Simulation summary

Crystal  Symmetry  System  Theory  Remark  Result
molybdenum(IV) oxide  Pa-3  at the lattice parameters of RuO2  LAK  -  magnetic moment 0.67 μB/atom
Re3As7  Im-3m  Sb-on-As substitution (Sb_As) (next to 1 As and 3 Re), 1 in every 28 substituted  HSE06  -  electronic density of states near the Fermi level (within about 0.4 eV) 0.369 states/eV per atom
Cs2HfW3O12  C2  -  r2SCAN  -  W–O nearest-neighbor distance 1.80 Å; Hf–O nearest-neighbor distance 2.06 Å; Cs–O nearest-neighbor distance 3.12 Å
Hf3TiO8  P-1  -  HSE06  -  calculated smallest direct band-gap energy E_g,dir 4.66 eV; calculated band gap including spin-orbit coupling 4.59 eV
Co-Si-B amorphous alloy (15 at.% Si and 10 at.% B, balance Co)  -  -  r2SCAN  a learned potential made the glass; some cells are partly ordered; this method failed its lab check  phononic thermal conductivity k_ph at room temperature 0.90 W/(m K)
Zn2Ge2As3P  C2  for T = 300 K  r2SCAN  -  median phonon MFP for thermal transport 220 nm; κ-weighted median phonon speed 2.8 km/s; median lifetime of the phonons responsible for heat conduction 62 ps
Sr3Ta3Ni4  Pbcm  -  r2SCAN  -  ρ 6.91 g/cm^3; energy relative to competing phases 88 meV/atom; crystal binding energy relative to isolated atoms 4.91 eV atom⁻¹; density of states at the Fermi level 0.88 per eV per atom
(0 0 1)-oriented Lu2MnSn2 surface  C2/m  -  r2SCAN  -  electron work function 3.88 eV
Sc5Ru4Al  P4/mmm  -  r2SCAN  -  B_0 129 GPa
Sc2MnGe2  P4/mbm  -  r2SCAN  -  real part of the dielectric function at 633 nm 4.4; ε″(633 nm) 13
HgCd7S16  R-3  temperature: 900, bands: hse06, carriers: electrons, doping: 19  strained cells' levels (r2SCAN, without spin-orbit coupling)  -  conduction-band deformation potential 3.6 eV
BaCa2Ga2  I4/mmm  -  r2SCAN  -  Ba 5d projected DOS at the Fermi level (states/eV per Ba atom) 1.15; Ca 3d projected DOS at the Fermi level (states/eV per Ca atom) 0.49; Ga 4s projected DOS at the Fermi level (states/eV per Ga atom) 0.027; Ga 4p projected DOS at the Fermi level (states/eV per Ga atom) 0.84